First-principles data

Formula  Symmetry  System  Functional  Result
As2 Ge1 Pd8  C2/m  -  r²SCAN  field gradient Vzz (Ge) 6.40 ×10²¹ V/m²; field gradient's asymmetry (Ge) 0.45; quadrupole coupling size (Ge) 30.3 MHz; highest NQR line (Ge) 4.97 MHz; field gradient Vzz (As) 3.23 ×10²¹ V/m²; field gradient's asymmetry (As) 0.82
Ag1 Ca1 Cl1 Se1  R-3m  +1.5% biaxial strain in the (0001) plane  MACE-MPA-0+D3(BJ) (machine-learned potential)  lowest optical phonon at the zone centre (negative if imaginary) 45.21 cm⁻¹
N2 O11 Sr2 Ti6  Cm  -  r²SCAN  elastic constant (C11) 173 GPa; elastic constant (C12) 114 GPa; elastic constant (C13) 80.5 GPa; elastic constant (C22) 322 GPa; elastic constant (C23) 94.3 GPa; elastic constant (C33) 267 GPa
Gd2RuPt  P4/mmm  -  r²SCAN  states at Fermi level with spin-orbit coupling 0.24 per eV per atom
CdI2-type hafnium ditelluride  -  -3.6% biaxial strain in the (0001) plane, other dimensions held  LDA  density of states within about 0.2 eV of the Fermi level 0.342 states/eV per atom; mean Fermi velocity 6.570 10⁵ m/s; energy relative to the unstrained cell 25.69 meV/atom; mean in-plane stress, positive in tension -4.408 GPa
Hf1 N8 Ti4 Zr3  R3m  vanadium-on-Ti substitution (site 3 of 4), 25% V  GGA-PBEsol  density of states within about 0.4 eV of the Fermi level 0.441 states/eV per atom
Ta6CrAl  Pm-3  -  r²SCAN  absorption of a small sphere in water (400 to 700 nm) 12 μm²/μm³; absorption of a small sphere in water (700 to 1350 nm) 3.0 μm²/μm³
BaYAg2  P4/mmm  -  vdW-DF-cx  volume 26.8 Å³/atom
K1 Rb1 Sb2 Zn2  P-3m1  -  HSE  calculated band gap 1.18 eV
Au1 Cu5 Pt2  I4/mmm  -  r²SCAN  elastic constant (C11) 286 GPa; elastic constant (C12) 119 GPa; elastic constant (C13) 168 GPa; elastic constant (C33) 211 GPa; elastic constant (C44) 87.1 GPa; elastic constant (C66) 49.7 GPa
strontium orthoborate  Pnnm  -  HSE  calculated band gap 5.30 eV
WO3  Pm-3m  +3.6% biaxial strain in the (111) plane  SevenNet-l3i5 (machine-learned potential)  lowest optical phonon at the zone centre (negative if imaginary) -179.2 cm⁻¹